DFT results

Task: estimate the r2SCAN result for YbZn2As2 [P-3m1].
Answer: Yb 5d PDOS at EF (states/eV/Yb atom) 0.049, Yb 4f PDOS at EF (states/eV/Yb atom) 0.52, Zn 3d PDOS at EF (states/eV/Zn atom) 0.002, As 4s PDOS at EF (states/eV/As atom) 0.002 and As 4p PDOS at EF (states/eV/As atom) 0.034

Q: What does LDA give for MgTi2O4 [Cmcm] (-1.5% biaxial strain in the (001) plane)?
A: The average DOS within approximately ±0.4 eV of the Fermi level is 0.396 states/eV per atom.

Q: What does r²SCAN+rVV10 give for NiP2Se7 [P212121, No. 19]?
A: The atomic volume is 24.3 Å^3/atom.

Q: What does r²SCAN with spin–orbit coupling give for conduction electrons in tetragonal silver mercuric iodide?
A: The S at carrier concentration 1e+18 cm⁻³ and T = 900 K is -501 μV K⁻¹, the S at carrier concentration 1e+19 cm⁻³ and T = 900 K is -309 μV K⁻¹, the S at carrier concentration 1e+20 cm⁻³ and T = 900 K is -158 μV K⁻¹ and the S at carrier concentration 1e+21 cm⁻³ and T = 900 K is -70 μV K⁻¹.

Task: estimate the r2SCAN result for BaSn3 (10-11) [P63/mmc, No. 194].
Answer: work function φ 3.72 eV

When TiS2 (C6, P-3m1) is measured, the optical gap is 0.7 eV (298 K, Ti1+xS2, x near 0).
Task: estimate the HSE06 result for TiS2 [I41/amd].
Answer: calculated widest band gap in the vicinity of the Fermi level 0.229 eV and calculated energy gap between occupied and unoccupied states 0.229 eV

Task: estimate the r2SCAN result for ZrVSn [I4/mmm, No. 139].
Answer: reflectivity for light of wavelength 450 nm 50 %, reflectivity for light of wavelength 550 nm 50 %, reflectivity for light of wavelength 633 nm 52 % and reflectivity for light of wavelength 650 nm 52 %

Task: estimate the HSE06 result for neutral interstitial O in dithallium carbonate [C2/m, No. 12] (36-site supercell).
Answer: calculated widest band gap in the vicinity of the Fermi level 2.992 eV and calculated energy gap between occupied and unoccupied states 2.992 eV

Task: estimate the r2SCAN result for PbAl2(SeO3)4 [P1, No. 1].
Answer: shortest Se–O distance 1.68 Å, shortest Al–O distance 1.87 Å and shortest Pb–O distance 2.53 Å

Q: What does r²SCAN+U give for La2FeGaO6 [P21/c, No. 14]?
A: The zz component of the Ga electric-field-gradient tensor in its principal axis system is -0.54 ×10²¹ V/m², the asymmetry parameter η of the Ga EFG tensor is 0.32, the size of the Ga NMR quadrupolar coupling CQ is 2.23 MHz and the highest nuclear quadrupole resonance frequency of gallium is 1.13 MHz.

Task: estimate the r²SCAN+rVV10 result for Rb3Np3ZrSe8 [R-3m, No. 166].
Answer: atomic volume 32.8 Å^3/atom

Task: estimate the HISS+SOC result for KLuO2 (11-20) [P63/mmc, No. 194] (d_slab = 8.4 Å).
Answer: calculated band gap Eg 3.49 eV